Cu$_2$Sr$_2$AsP in P$\bar{6}$m2 was studied in r2SCAN, where its threshold photon energy ħω_ib for interband absorption equals 1.48 eV, its percentage of solar radiation absorbed by an opaque slab equals 62 %, its visible light transmission (VLT) through a 10 nm film equals 24 %, its width of the energy range where the principal components of Re ε differ in sign equals 0.00 eV and its mean imaginary part of the interband dielectric function from 800 to 2500 nm equals 0.32.
LaIrI in P-3m1 was studied in r2SCAN+rVV10, where its threshold photon energy ħω_ib for interband absorption equals 0.70 eV, its percentage of solar radiation absorbed by an opaque slab equals 61 %, its visible light transmission (VLT) through a 10 nm film equals 41 %, its width of the energy range where the principal components of Re ε differ in sign equals 0.00 eV and its mean imaginary part of the interband dielectric function from 800 to 2500 nm equals 8.4.